r²SCAN+rVV10 predicts that MgCl2·H2O (space group Pnma) has a magnetic moment of 0.00 μB/formula unit. r²SCAN+U gives monoclinic Li3Co(CO3)(PO4) (space group P2_1/m) a magnetic moment of 0.00 μB/formula unit. DFT (PBEsol) predicts that tetragonal NiCo4 (space group I4/mmm) (remark: another spin order may be lower) has a magnetic moment of 7.03 μB/formula unit. DFT (PBEsol) predicts that cubic ZrMnRh2 (space group Fm-3m) has a magnetic moment of 4.73 μB/formula unit. DFT (LDA) predicts that orthorhombic MnFe3Pt2Pd2 (space group Pmmm) (remark: another spin order may be lower) has a magnetic moment of 12.89 μB/formula unit. DFT (r2SCAN) gives orthorhombic RaBaFe2O5 (space group Immm) a magnetic moment of 0.00 μB/formula unit. DFT (r2SCAN) gives tetragonal La2CrCu3P4 (space group P-4m2) (remark: another spin order may be lower) a magnetic moment of 4.69 μB/formula unit. DFT (r2SCAN) gives monoclinic GeW2O6 (space group Pm) a magnetic moment of 0.00 μB/formula unit.